Computed values

Crystal & Symmetry & Method & Formation energy [eV per atom] \\
\hline
Ag2 As1 Rb4 Sb1 & Amm2, orthorhombic & r2SCAN+rVV10 & -0.46 \\